| Crystal | Symmetry | Method | Result |
|---|---|---|---|
| GdCd<sub>3</sub> | P6<sub>3</sub>/mmc | r2SCAN | energy above hull (E<sub>hull</sub>) 0.0 meV/atom; energy of cohesion 2.11 eV atom⁻¹; electronic density of states at the Fermi level N(E<sub>F</sub>) 0.45 per eV per atom; γ<sub>bare</sub> 4.24 mJ/(mol K²); calculated density 8.68 g/cm³ |
| La<sub>2</sub>Ru<sub>3</sub>Ge | R-3m | r2SCAN | energy above hull (E<sub>hull</sub>) 73 meV/atom; energy of cohesion 5.49 eV atom⁻¹; electronic density of states at the Fermi level N(E<sub>F</sub>) 0.79 per eV per atom; γ<sub>bare</sub> 11.10 mJ/(mol K²); calculated density 9.59 g/cm³ |
| VTeSe | C2/m | r²SCAN+rVV10 | energy above hull (E<sub>hull</sub>) 99 meV/atom; energy of cohesion 4.03 eV atom⁻¹; electronic density of states at the Fermi level N(E<sub>F</sub>) 0.40 per eV per atom; γ<sub>bare</sub> 2.79 mJ/(mol K²); calculated density 6.01 g/cm³; DFT+SOC formation energy -0.652 eV atom⁻¹ |
| Sr<sub>3</sub>In<sub>2</sub>Al<sub>2</sub> | C2/m | r2SCAN | energy above hull (E<sub>hull</sub>) 24 meV/atom; energy of cohesion 2.91 eV atom⁻¹; electronic density of states at the Fermi level N(E<sub>F</sub>) 0.41 per eV per atom; γ<sub>bare</sub> 6.72 mJ/(mol K²); calculated density 4.00 g/cm³ |